First-principles data

Sc5Ge3 (P63/mcm), -3% biaxial strain in the (0001) plane
functional: DFT-r2SCAN
(0001) out-of-plane strain: 1.578 %

TiAgGa (P63/mmc), +1% biaxial strain in the (0001) plane
functional: DFT-r2SCAN
(0001) out-of-plane strain: -0.733 %